Calculated properties

formula	symmetry	system	theory	remark	E_surf [J/m2]
Ba2Pt3O8(100) surface	C2/m, monoclinic	Ba-terminated, with 3 O beneath	DFT (r2SCAN)	The ionisation energy lies outside the usual range, so it may be wrong	0.64
Li2CoGeS4(010) surface	Pc, monoclinic	LiCoS2-terminated, with S beneath	DFT (r2SCAN)	-	0.48
Y2PdSi3(111) surface	Fmmm, orthorhombic	terminated by 2 Si, with 2 Y beneath	DFT (r2SCAN)	-	1.22
La5Nd3O12(0001) surface	P3m1, trigonal	-	DFT (r2SCAN)	-	0.87
HgTeSe2(100) surface	C2/m, monoclinic	-	r²SCAN+rVV10	-	0.27
Zr2Mo3Ge4(010) surface	P21/c, monoclinic	10.2 Å thick film	r²SCAN+SOC	doubtful: it includes the strain energy of another functional's geometry	1.89
AuBe	P213	(111) surface	DFT (r2SCAN)	-	1.24
Y5Tl3(0001) surface	P63/mcm, hexagonal	terminated by half a layer of Y, with Y3Tl3 beneath	DFT (r2SCAN)	-	1.02
copper sesquioxide(110) surface	Fdd2, orthorhombic	3.7 Å thick film	DFT (PBEsol)	-	1.54
MgZnCl4(101) surface	I41cd, tetragonal	-	DFT (r2SCAN)	-	0.27
Fe2Pd7(310) surface	C2/m, monoclinic	-	DFT (r2SCAN)	-	1.55
KBi(CO3)2(11-1) surface	C2/c, monoclinic	-	DFT (r2SCAN)	-	0.29
Pd13Ge2	P-1	(1-21) surface	RPBE	-	1.03
Mo6Co5Si7	C2/m	(100) surface, no spin	DFT (r2SCAN)	-	2.65
PrAg2Si2(103) surface	I4/mmm, tetragonal	-	DFT (r2SCAN)	-	1.18
Na3LaO3(310) surface	Pm-3m, cubic	-	DFT (r2SCAN)	-	0.73